Computed values

Task: estimate the r²SCAN + SOC result for electrons in the conduction band of BaAg₂SnSe₄ (No. 23) (remark: The undoped crystal's own electrons and holes change the coefficient by 10 μV/K or more up to 10¹⁸ per cm³ at 600 K and up to 10¹⁹ at 900 K, and the second set's often at heavier doping and lower temperature too. Those values hang on the gap, and on giving electrons and holes the same relaxation time. r2SCAN usually makes a gap too narrow. HSE06 gives these bands a gap of 0.88 eV).
Answer: max. power factor/τ (Seebeck magnitude ≥ 100 μV/K, T = 300 K) 2.3 ×10¹⁰ W/(m K² s) and max. power factor/τ (Seebeck magnitude ≥ 100 μV/K, T = 600 K) 11 ×10¹⁰ W/(m K² s)

Task: estimate the r2SCAN meta-GGA result for LaCrAl₁₁ (No. 12).
Answer: logarithmic derivative of the magnetic moment with respect to volume 1.95 and modulus of hydrostatic compression 82.8 GPa

Q: What does r2SCAN meta-GGA give for LiMgIrO4 (Imma)?
A: The ∂E_g/∂p is -6.9 meV/GPa, the calculated band gap volume deformation potential is 0.70 eV, the logarithmic derivative of the magnetic moment with respect to volume is 0.11 and the modulus of hydrostatic compression is 102 GPa.

Q: What does r2SCAN meta-GGA give for La₂AlSi₂ (No. 55)?
A: The electron occupation of the 3p subshell per silicon atom is 2.8 and the centroid of the occupied Si 3p PDOS (E_F = 0) is -2.97 eV.

Q: What does r2SCAN meta-GGA give for Bi₂ScIrO₈ (No. 65)?
A: The plasma frequency is 2.27 eV, the rms band velocity at the Fermi level is 3.17 ×10⁵ m/s, the ρ_0λ product is 31.9 ×10⁻¹⁶ Ω m², the ω_p,min is 1.27 eV, the maximum plasma frequency is 3.11 eV and the best-axis ρλ is 17.9 ×10⁻¹⁶ Ω m².

Q: What does DFT-LDA give for RuNiP (No. 216)?
A: The DOS near E_F (about ±0.4 eV) is 0.513 states/eV per atom.

Q: What does r²SCAN+U give for AcVO₄ (No. 141)?
A: The shear modulus is 29 GPa and the Young's modulus of elasticity is 79 GPa.

Task: estimate the r²SCAN+rVV10 result for K2Cu(C2O4)2·4H2O (P21/c).
Answer: convex hull distance ΔE_hull 51 meV/atom, cohesive energy 4.60 eV per atom and density ρ 2.30 g/cm³

Q: What does r2SCAN meta-GGA give for Hf₃Pt (No. 223)?
A: The lattice constant a is 5.369 Å, the density ρ is 15.67 g/cm³, the avg. NN distance r_NN is 2.764 Å and the average distance from Pt to its 12 nearest neighbors is 3.002 Å.

Q: What does r2SCAN meta-GGA give for ordered Ba₀.₂₅Sr₀.₇₅ZrO₃ (No. 6)?
A: The nearest-neighbour bond length d(Zr–O) is 2.08 Å, the nearest-neighbour bond length d(Sr–O) is 2.54 Å and the nearest-neighbour bond length d(Ba–O) is 2.68 Å.

Task: estimate the HSE06 hybrid DFT result for the Cs₄B₉S₉ (100) surface (No. 2) (outermost layer Cs₃S, subsurface S, from the bulk band edges).
Answer: conduction band minimum below the vacuum level 0.93 eV

Task: estimate the r2SCAN meta-GGA result for La₂CSe (No. 166).
Answer: opaque-surface solar absorptance α_sol 70 %, light transmittance τ_v of a 10 nm layer 60 %, hyperbolic window width 0.00 eV and average imaginary part of the interband relative permittivity (800–2500 nm) 7.5

Q: What does r2SCAN meta-GGA give for Y₆Al₂O (No. 225) (remark: without LO-TO splitting)?
A: The ω_max(Γ) is 357 cm-1.

Task: estimate the r2SCAN meta-GGA result for Co₃Ta₂S₈ (No. 55).
Answer: plasma frequency 0.96 eV, rms band velocity at the Fermi level 1.78 ×10⁵ m/s, ρ_0λ product 101 ×10⁻¹⁶ Ω m², ω_p,min 0.52 eV, maximum plasma frequency 1.46 eV and best-axis ρλ 47.0 ×10⁻¹⁶ Ω m²

Q: What does r2SCAN meta-GGA give for Ba₆Ni₂₅S₂₇ (No. 221) (remark: the magnetic order is undecided)?
A: The largest local moment is 0.95 μ_B, the magnetisation μ_0M is 0.01 T, the spin polarization ratio at the Fermi energy (absolute value) is 1 % and the energy gain of the FM state over the most stable alternative spin configuration is -4 meV per magnetic atom.

Task: estimate the r2SCAN meta-GGA result for Ca₃ZnSn₂ (No. 62).
Answer: average Bader volume of Ca 16.6 Å^3, average Bader volume of Zn 25.3 Å^3 and average Bader volume of Sn 49.7 Å^3

Task: estimate the r2SCAN meta-GGA result for alpha-lithium orthoborate.
Answer: n-type DOS effective mass 0.73 mₑ, N_c at 300 K 1.6e+19 per cm³, ΔE to next CB 0.70 eV, effective mass of a hole (m*_h) 4.6 mₑ, hole density-of-states effective mass 6.6 mₑ and 300 K effective density of valence-band states N_V 4.2e+20 per cm³

Task: estimate the r²SCAN+D3(BJ) result for silicon tetrafluoride (No. 217) (remark: doubtful).
Answer: wavenumber of the lowest-lying optical phonon at the Brillouin zone centre (negative if imaginary) 121.0 cm-1

Task: estimate the r2SCAN meta-GGA result for TiWN₃ (No. 12).
Answer: formation energy per atom -0.97 eV per atom

Task: estimate the r2SCAN meta-GGA result for YScHf₂As₄ (No. 10).
Answer: density of states at the Fermi level with spin-orbit coupling 0.40 per eV per atom

Q: What does r2SCAN meta-GGA give for La8CoGa2 (C2/m)?
A: The plasma frequency is 2.12 eV, the rms band velocity at the Fermi level is 2.57 ×10⁵ m/s, the ρ_0λ product is 29.9 ×10⁻¹⁶ Ω m², the ω_p,min is 1.72 eV, the maximum plasma frequency is 2.40 eV and the best-axis ρλ is 23.5 ×10⁻¹⁶ Ω m².

Task: estimate the r2SCAN meta-GGA result for the LaCuTeS (010) surface (No. 14) (outermost layer La, subsurface Te).
Answer: mean of the two principal surface stresses (tension positive) -0.6 N/m

Task: estimate the DFT-LDA result for WC-type molybdenum monocarbide (-0.75% biaxial strain in the (0001) plane).
Answer: DOS near E_F (about ±0.2 eV) 0.205 states/eV per atom, ⟨v_F⟩ 5.812 10⁵ m/s, E_strain 3.224 meV/atom and average of the two in-plane principal stresses (tension taken as positive) -6.560 GPa

Q: What does r2SCAN meta-GGA give for ErNiSb2 (P4/nmm)?
A: The atomic volume is 21.7 Å³ per atom.